Calculated properties

When YTiTaO6 (Cm) is calculated with r²SCAN, the density is 5.91 g/cm³, the energy above competing phases is 21 meV/atom and the cohesive energy is 7.22 eV/atom.
We ran PBEsol, fully quasi-harmonic on Au2HfAl (Fm-3m) and found that its mean linear thermal expansion at 300 K in the full quasi-harmonic approximation by PBEsol is 13.8 10⁻⁶/K.
We ran r2SCAN+rVV10 on Pb3GeTe4 (R3m, rhombohedral) and found that its electron effective mass is 0.33 electron masses.
We ran r2SCAN+rVV10 on LaMgAsI2 (P3m1) and found that its density-of-states mass of the electrons is 2.18 mₑ, its electron mass in the lightest direction is 0.78 mₑ, its electron mass in the heaviest direction is 1.32 mₑ, its electrons' distance to the next band at their edge is 1.18 eV, its density-of-states mass of the holes is 3.22 mₑ and its hole mass in the lightest direction is 0.61 mₑ.